{"compound": "HfPt", "space_group": "Pnma", "method": "r2SCAN", "interband ε2 (3 eV)": 12, "interband ε2 (5 eV)": 12}
{"compound": "AgAu2Zn", "space_group": "Immm", "method": "r2SCAN", "interband ε2 (3 eV)": 7.0, "interband ε2 (5 eV)": 4.2}
{"compound": "V3Mo3B4", "space_group": "Amm2", "method": "r2SCAN", "interband ε2 (0.5 eV)": 64, "interband ε2 (0.75 eV)": 49, "interband ε2 (1 eV)": 44, "interband ε2 (1.25 eV)": 41, "interband ε2 (1.5 eV)": 31, "interband ε2 (2 eV)": 28}
{"compound": "Pt-Cu-Au compound Pt2Cu2Au", "space_group": "Cmmm", "method": "r2SCAN", "interband ε2 (3 eV)": 11, "interband ε2 (5 eV)": 5.2}
{"compound": "ZrFe4Al", "space_group": "F-43m", "method": "r2SCAN", "interband ε2 (3 eV)": 17, "interband ε2 (5 eV)": 10}
{"compound": "Ta-V-Ru compound TaVRu", "space_group": "P4/nmm", "method": "r2SCAN", "interband ε2 (3 eV)": 28, "interband ε2 (5 eV)": 12}
{"compound": "CuSe2", "space_group": "C2/m", "method": "r2SCAN", "interband ε2 (0.5 eV)": 26, "interband ε2 (0.75 eV)": 9.6, "interband ε2 (1 eV)": 4.0, "interband ε2 (1.25 eV)": 5.0, "interband ε2 (1.5 eV)": 6.4, "interband ε2 (2 eV)": 8.1}
{"compound": "manganese scandium oxide (Mn2ScO6)", "space_group": "P-31m", "method": "r2SCAN+U", "interband ε2 (3 eV)": 2.6, "interband ε2 (5 eV)": 8.8}
{"compound": "Zr-Nb-Ir compound Zr6NbIr5", "space_group": "Cmmm", "method": "r2SCAN", "interband ε2 (0.5 eV)": 77, "interband ε2 (0.75 eV)": 58, "interband ε2 (1 eV)": 46, "interband ε2 (1.25 eV)": 37, "interband ε2 (1.5 eV)": 34, "interband ε2 (2 eV)": 25}
{"compound": "Sr-Pd-Pt compound SrPdPt2", "space_group": "R-3m", "method": "r2SCAN", "interband ε2 (3 eV)": 9.7, "interband ε2 (5 eV)": 4.9}
{"compound": "strontium rhodium antimonide (Sr3Rh2Sb4)", "space_group": "C2/m", "method": "r2SCAN+rVV10", "interband ε2 (0.5 eV)": 37, "interband ε2 (0.75 eV)": 27, "interband ε2 (1 eV)": 26, "interband ε2 (1.25 eV)": 21, "interband ε2 (1.5 eV)": 19, "interband ε2 (2 eV)": 12}
{"compound": "Sr-Ca-Ag compound SrCa5Ag6", "space_group": "P2/m", "method": "r2SCAN", "interband ε2 (0.5 eV)": 9.3, "interband ε2 (0.75 eV)": 3.5, "interband ε2 (1 eV)": 3.2, "interband ε2 (1.25 eV)": 4.4, "interband ε2 (1.5 eV)": 6.0, "interband ε2 (2 eV)": 11}